Computed values

cubic LaZn (Pm-3m, #221) by DFT (PBEsol) → cell volume (2 atoms) 50.16 Å³
Y6IrBr10 (P-1) by r²SCAN+rVV10 → cell volume (17 atoms) 525.1 Å³
tetragonal Ba2PtAgN (P4/mmm, #123) by WC → cell volume (5 atoms) 124.8 Å³, volume per atom 24.95 Å³
monoclinic AlIn2Te2S2 (Cm, #8) by DFT (PBEsol) → cell volume (Z = 2) 344.0 Å³, volume per atom 24.57 Å³
tetragonal Be2SeS (P-4m2, #115) by r2SCAN meta-GGA → cell volume 63.08 Å³, number of formula units Z 1
orthorhombic Mg5Au3 (Cmmm, #65) by optPBE-vdW → cell volume 302.7 Å³, number of atoms in the cell 16
triclinic Ca13Rh2 (P-1, #2) by r²SCAN+rVV10 → cell volume (15 atoms) 561.9 Å³
trigonal ordered MgPbS0.5Se1.5 (P3m1, #156) by HSE06 hybrid DFT → cell volume (8 atoms) 250.5 Å³, volume per atom 31.32 Å³
Ti3InN (Pm-3m) by DFT (PBEsol) → cell volume 71.50 Å³, number of formula units Z 1, volume per atom 14.30 Å³
orthorhombic Y4CSb2 (Fmmm, #69) by HSE06 hybrid DFT → cell volume 714.3 Å³, number of atoms in the cell 28
AlCu3 (P4/mmm) by r2SCAN meta-GGA → cell volume 48.32 Å³, number of formula units Z 1
orthorhombic RuIn2 (Fddd, #70) by r2SCAN meta-GGA → cell volume (24 atoms) 439.4 Å³
tetragonal FeCo2MnNi4 (P-4m2, #115) by DFT (PBEsol) → cell volume (Z = 1) 85.66 Å³
In2GaP3 (I-4m2) by optB88-vdW → cell volume (Z = 2) 300.0 Å³, volume per atom 25.00 Å³
trigonal ordered Ga0.5Al1.5BN3 (P3m1, #156) by DFT (PBE) → cell volume (12 atoms) 111.5 Å³
CdZn3S3Se (Cm) by DFT (PBEsol) → cell volume (16 atoms) 340.7 Å³
tetragonal ZrWO5 (I4mm, #107) by PET-OMAD-S (machine-learned potential) → cell volume (Z = 2) 272.6 Å³
zinc-blende beryllium monosulfide (F-43m, #216) by HSE06 hybrid DFT → cell volume (8 atoms) 115.0 Å³
tetragonal ordered Mg0.25Hg0.5Zn0.25Te (I-4, #82) by PET-OMat-S (machine-learned potential) → cell volume (16 atoms) 548.6 Å³, volume per atom 34.29 Å³
MoAl11 (P-31m) by r2SCAN meta-GGA → cell volume (Z = 1) 187.4 Å³, volume per atom 15.62 Å³
L12 Fe3Ge by PET-OMat-S (machine-learned potential) → cell volume 47.97 Å³, number of formula units Z 1
cubic Cs2HgSe (Fm-3m, #225) by DFT (PBEsol) → cell volume 604.3 Å³, number of formula units Z 4
rhombohedral CSi3 (R3m, #160) by DFT (PBEsol) → cell volume (hexagonal axes) 173.1 Å³, number of atoms in the cell 12
orthorhombic ordered Cd0.6Hg0.4Se (Imm2, #44) by vdW-DF-cx → cell volume 570.5 Å³, number of atoms in the cell 20